Computed values

When Li3Ba2NbN4 (C2/c) is calculated with r²SCAN, the heat capacity at 50 K and constant volume is 47 J/(mol K), the heat capacity at 100 K and constant volume is 96 J/(mol K), the heat capacity at 200 K and constant volume is 163 J/(mol K), the heat capacity at 298 K and constant volume is 198 J/(mol K), the heat capacity at 600 K and constant volume is 233 J/(mol K) and the heat capacity at 1000 K and constant volume is 243 J/(mol K).

When GaSnON (Pca21) is calculated with r2SCAN+rVV10, the heat capacity at 50 K and constant volume is 16.0 J/(mol K), the heat capacity at 100 K and constant volume is 36.4 J/(mol K), the heat capacity at 200 K and constant volume is 62.4 J/(mol K), the heat capacity at 298 K and constant volume is 77.2 J/(mol K), the heat capacity at 600 K and constant volume is 92.8 J/(mol K) and the heat capacity at 1000 K and constant volume is 97.2 J/(mol K).

When delta1-LiZnPO4 is calculated with r²SCAN, the heat capacity at 50 K and constant volume is 17.5 J/(mol K), the heat capacity at 100 K and constant volume is 45.5 J/(mol K), the heat capacity at 200 K and constant volume is 88.9 J/(mol K), the heat capacity at 298 K and constant volume is 116.2 J/(mol K), the heat capacity at 600 K and constant volume is 152.6 J/(mol K) and the heat capacity at 1000 K and constant volume is 165.9 J/(mol K).

We ran r²SCAN on Cu3In2(PO4)4 (P2_1/c) and found that its heat capacity at 50 K and constant volume is 65 J/(mol K), its heat capacity at 100 K and constant volume is 178 J/(mol K), its heat capacity at 200 K and constant volume is 328 J/(mol K), its heat capacity at 298 K and constant volume is 418 J/(mol K), its heat capacity at 600 K and constant volume is 545 J/(mol K) and its heat capacity at 1000 K and constant volume is 590 J/(mol K).

We ran r²SCAN on TaRuP (Pnma) and found that its heat capacity at 50 K and constant volume is 15.3 J/(mol K), its heat capacity at 100 K and constant volume is 37.5 J/(mol K), its heat capacity at 200 K and constant volume is 59.1 J/(mol K), its heat capacity at 298 K and constant volume is 66.6 J/(mol K), its heat capacity at 600 K and constant volume is 72.6 J/(mol K) and its heat capacity at 1000 K and constant volume is 74.1 J/(mol K).

When SrIn2 (P6_3/mmc) is calculated with r²SCAN, the heat capacity at 50 K and constant volume is 39.3 J/(mol K), the heat capacity at 100 K and constant volume is 62.1 J/(mol K), the heat capacity at 200 K and constant volume is 71.4 J/(mol K), the heat capacity at 298 K and constant volume is 73.2 J/(mol K), the heat capacity at 600 K and constant volume is 74.4 J/(mol K) and the heat capacity at 1000 K and constant volume is 74.7 J/(mol K).

We ran r²SCAN on K3Pt2O4 (Cmcm) and found that its heat capacity at 50 K and constant volume is 57.6 J/(mol K), its heat capacity at 100 K and constant volume is 112.5 J/(mol K), its heat capacity at 200 K and constant volume is 165.6 J/(mol K), its heat capacity at 298 K and constant volume is 190.8 J/(mol K), its heat capacity at 600 K and constant volume is 214.2 J/(mol K) and its heat capacity at 1000 K and constant volume is 220.5 J/(mol K).

We ran r2SCAN+rVV10 on NbSe2Br2 (C2/m) and found that its heat capacity at 50 K and constant volume is 42.5 J/(mol K), its heat capacity at 100 K and constant volume is 82.0 J/(mol K), its heat capacity at 200 K and constant volume is 110.0 J/(mol K), its heat capacity at 298 K and constant volume is 117.5 J/(mol K), its heat capacity at 600 K and constant volume is 123.0 J/(mol K) and its heat capacity at 1000 K and constant volume is 124.0 J/(mol K).

We ran r²SCAN on LaMgCuP2 (P3m1) and found that its heat capacity at 50 K and constant volume is 32.5 J/(mol K), its heat capacity at 100 K and constant volume is 70.5 J/(mol K), its heat capacity at 200 K and constant volume is 103.5 J/(mol K), its heat capacity at 298 K and constant volume is 114.0 J/(mol K), its heat capacity at 600 K and constant volume is 122.0 J/(mol K) and its heat capacity at 1000 K and constant volume is 123.5 J/(mol K).

When CeHf7O16 (P1) is calculated with r²SCAN, the heat capacity at 50 K and constant volume is 70 J/(mol K), the heat capacity at 100 K and constant volume is 187 J/(mol K), the heat capacity at 200 K and constant volume is 362 J/(mol K), the heat capacity at 298 K and constant volume is 458 J/(mol K), the heat capacity at 600 K and constant volume is 554 J/(mol K) and the heat capacity at 1000 K and constant volume is 583 J/(mol K).

When Dy2Zn(SO4)2(TeO3)2 (P-1) is calculated with r²SCAN, the heat capacity at 50 K and constant volume is 78 J/(mol K), the heat capacity at 100 K and constant volume is 181 J/(mol K), the heat capacity at 200 K and constant volume is 300 J/(mol K), the heat capacity at 298 K and constant volume is 372 J/(mol K), the heat capacity at 600 K and constant volume is 466 J/(mol K) and the heat capacity at 1000 K and constant volume is 500 J/(mol K).

When Bi(HSeO3)(SeO3) (Cc) is calculated with r2SCAN+rVV10, the heat capacity at 50 K and constant volume is 50 J/(mol K), the heat capacity at 100 K and constant volume is 94 J/(mol K), the heat capacity at 200 K and constant volume is 147 J/(mol K), the heat capacity at 298 K and constant volume is 178 J/(mol K), the heat capacity at 600 K and constant volume is 218 J/(mol K) and the heat capacity at 1000 K and constant volume is 234 J/(mol K).

We ran r²SCAN on LiAsO3 (C2/c) and found that its heat capacity at 50 K and constant volume is 13.0 J/(mol K), its heat capacity at 100 K and constant volume is 36.5 J/(mol K), its heat capacity at 200 K and constant volume is 70.0 J/(mol K), its heat capacity at 298 K and constant volume is 89.0 J/(mol K), its heat capacity at 600 K and constant volume is 112.0 J/(mol K) and its heat capacity at 1000 K and constant volume is 119.5 J/(mol K).

When Pd3P2Se6S2 (P-3m1) is calculated with r2SCAN+rVV10, the heat capacity at 50 K and constant volume is 99 J/(mol K), the heat capacity at 100 K and constant volume is 191 J/(mol K), the heat capacity at 200 K and constant volume is 266 J/(mol K), the heat capacity at 298 K and constant volume is 292 J/(mol K), the heat capacity at 600 K and constant volume is 315 J/(mol K) and the heat capacity at 1000 K and constant volume is 321 J/(mol K).

We ran r2SCAN+rVV10 on Tl2Sc2TeS6 (C2/m) and found that its heat capacity at 50 K and constant volume is 87 J/(mol K), its heat capacity at 100 K and constant volume is 167 J/(mol K), its heat capacity at 200 K and constant volume is 235 J/(mol K), its heat capacity at 298 K and constant volume is 255 J/(mol K), its heat capacity at 600 K and constant volume is 270 J/(mol K) and its heat capacity at 1000 K and constant volume is 273 J/(mol K).

When chalcopyrite AgGaSe2 is calculated with r²SCAN, the heat capacity at 50 K and constant volume is 41.2 J/(mol K), the heat capacity at 100 K and constant volume is 70.8 J/(mol K), the heat capacity at 200 K and constant volume is 90.0 J/(mol K), the heat capacity at 298 K and constant volume is 95.2 J/(mol K), the heat capacity at 600 K and constant volume is 98.4 J/(mol K) and the heat capacity at 1000 K and constant volume is 99.2 J/(mol K).

We ran r2SCAN+U on Zn2FeAl3O8 (R-3m) and found that its heat capacity at 50 K and constant volume is 17 J/(mol K), its heat capacity at 100 K and constant volume is 69 J/(mol K), its heat capacity at 200 K and constant volume is 176 J/(mol K), its heat capacity at 298 K and constant volume is 245 J/(mol K), its heat capacity at 600 K and constant volume is 316 J/(mol K) and its heat capacity at 1000 K and constant volume is 337 J/(mol K).

We ran r²SCAN on LaPtGe2 (Cmcm) and found that its heat capacity at 50 K and constant volume is 40.4 J/(mol K), its heat capacity at 100 K and constant volume is 73.2 J/(mol K), its heat capacity at 200 K and constant volume is 91.6 J/(mol K), its heat capacity at 298 K and constant volume is 96.0 J/(mol K), its heat capacity at 600 K and constant volume is 98.8 J/(mol K) and its heat capacity at 1000 K and constant volume is 99.6 J/(mol K).

When MoTe2 (P-6m2) is calculated with r2SCAN+rVV10, the heat capacity at 50 K and constant volume is 23.7 J/(mol K), the heat capacity at 100 K and constant volume is 49.2 J/(mol K), the heat capacity at 200 K and constant volume is 66.3 J/(mol K), the heat capacity at 298 K and constant volume is 70.8 J/(mol K), the heat capacity at 600 K and constant volume is 73.8 J/(mol K) and the heat capacity at 1000 K and constant volume is 74.4 J/(mol K).

We ran r²SCAN on AgCuAl2O4 (P-6m2) and found that its heat capacity at 50 K and constant volume is 20.0 J/(mol K), its heat capacity at 100 K and constant volume is 50.4 J/(mol K), its heat capacity at 200 K and constant volume is 106.4 J/(mol K), its heat capacity at 298 K and constant volume is 142.4 J/(mol K), its heat capacity at 600 K and constant volume is 181.6 J/(mol K) and its heat capacity at 1000 K and constant volume is 192.8 J/(mol K).

When MnSeO3 (P2_1/c) is calculated with r2SCAN+U, the heat capacity at 50 K and constant volume is 24.0 J/(mol K), the heat capacity at 100 K and constant volume is 51.0 J/(mol K), the heat capacity at 200 K and constant volume is 81.0 J/(mol K), the heat capacity at 298 K and constant volume is 97.0 J/(mol K), the heat capacity at 600 K and constant volume is 115.5 J/(mol K) and the heat capacity at 1000 K and constant volume is 121.0 J/(mol K).

When BaSrMgTe3 (Pnma) is calculated with r2SCAN+rVV10, the heat capacity at 50 K and constant volume is 79.8 J/(mol K), the heat capacity at 100 K and constant volume is 119.4 J/(mol K), the heat capacity at 200 K and constant volume is 139.8 J/(mol K), the heat capacity at 298 K and constant volume is 145.2 J/(mol K), the heat capacity at 600 K and constant volume is 148.2 J/(mol K) and the heat capacity at 1000 K and constant volume is 149.4 J/(mol K).

When AgBS2 (P21) is calculated with r²SCAN, the heat capacity at 50 K and constant volume is 28.8 J/(mol K), the heat capacity at 100 K and constant volume is 47.6 J/(mol K), the heat capacity at 200 K and constant volume is 68.8 J/(mol K), the heat capacity at 298 K and constant volume is 80.0 J/(mol K), the heat capacity at 600 K and constant volume is 92.8 J/(mol K) and the heat capacity at 1000 K and constant volume is 97.2 J/(mol K).

When FeIr3 (Pm-3m) is calculated with r²SCAN, the heat capacity at 50 K and constant volume is 31.2 J/(mol K), the heat capacity at 100 K and constant volume is 69.2 J/(mol K), the heat capacity at 200 K and constant volume is 90.4 J/(mol K), the heat capacity at 298 K and constant volume is 95.2 J/(mol K), the heat capacity at 600 K and constant volume is 98.8 J/(mol K) and the heat capacity at 1000 K and constant volume is 99.2 J/(mol K).

When Na2PdC2 (P-3m1) is calculated with r²SCAN, the heat capacity at 50 K and constant volume is 30.0 J/(mol K), the heat capacity at 100 K and constant volume is 61.5 J/(mol K), the heat capacity at 200 K and constant volume is 91.0 J/(mol K), the heat capacity at 298 K and constant volume is 103.0 J/(mol K), the heat capacity at 600 K and constant volume is 114.5 J/(mol K) and the heat capacity at 1000 K and constant volume is 119.5 J/(mol K).

We ran r²SCAN on LiZnPO4·H2O (Pna2_1) and found that its heat capacity at 50 K and constant volume is 28 J/(mol K), its heat capacity at 100 K and constant volume is 65 J/(mol K), its heat capacity at 200 K and constant volume is 119 J/(mol K), its heat capacity at 298 K and constant volume is 153 J/(mol K), its heat capacity at 600 K and constant volume is 201 J/(mol K) and its heat capacity at 1000 K and constant volume is 221 J/(mol K).

When Ca2VO4 (I-42d) is calculated with r2SCAN+U, the heat capacity at 50 K and constant volume is 18.2 J/(mol K), the heat capacity at 100 K and constant volume is 57.4 J/(mol K), the heat capacity at 200 K and constant volume is 110.6 J/(mol K), the heat capacity at 298 K and constant volume is 136.5 J/(mol K), the heat capacity at 600 K and constant volume is 162.4 J/(mol K) and the heat capacity at 1000 K and constant volume is 170.1 J/(mol K).

We ran r²SCAN on InGeIrO6 (P-31c) and found that its heat capacity at 50 K and constant volume is 21.6 J/(mol K), its heat capacity at 100 K and constant volume is 61.2 J/(mol K), its heat capacity at 200 K and constant volume is 126.0 J/(mol K), its heat capacity at 298 K and constant volume is 164.7 J/(mol K), its heat capacity at 600 K and constant volume is 206.1 J/(mol K) and its heat capacity at 1000 K and constant volume is 217.8 J/(mol K).

We ran r2SCAN+rVV10 on Cr(N2H5)2(SO4)2 (P-1) and found that its heat capacity at 50 K and constant volume is 50 J/(mol K), its heat capacity at 100 K and constant volume is 120 J/(mol K), its heat capacity at 200 K and constant volume is 212 J/(mol K), its heat capacity at 298 K and constant volume is 278 J/(mol K), its heat capacity at 600 K and constant volume is 410 J/(mol K) and its heat capacity at 1000 K and constant volume is 495 J/(mol K).

We ran r2SCAN+U+rVV10 on CsNiBr3 (P6_3/mmc) and found that its heat capacity at 50 K and constant volume is 65.5 J/(mol K), its heat capacity at 100 K and constant volume is 101.0 J/(mol K), its heat capacity at 200 K and constant volume is 118.0 J/(mol K), its heat capacity at 298 K and constant volume is 121.5 J/(mol K), its heat capacity at 600 K and constant volume is 124.0 J/(mol K) and its heat capacity at 1000 K and constant volume is 124.5 J/(mol K).

We ran r²SCAN on wolframite-type ScTaO4 and found that its heat capacity at 50 K and constant volume is 13.2 J/(mol K), its heat capacity at 100 K and constant volume is 40.8 J/(mol K), its heat capacity at 200 K and constant volume is 86.4 J/(mol K), its heat capacity at 298 K and constant volume is 111.6 J/(mol K), its heat capacity at 600 K and constant volume is 137.4 J/(mol K) and its heat capacity at 1000 K and constant volume is 145.2 J/(mol K).

When MgInSb (Pnma) is calculated with r2SCAN+rVV10, the heat capacity at 50 K and constant volume is 37.5 J/(mol K), the heat capacity at 100 K and constant volume is 57.6 J/(mol K), the heat capacity at 200 K and constant volume is 69.3 J/(mol K), the heat capacity at 298 K and constant volume is 72.3 J/(mol K), the heat capacity at 600 K and constant volume is 74.1 J/(mol K) and the heat capacity at 1000 K and constant volume is 74.7 J/(mol K).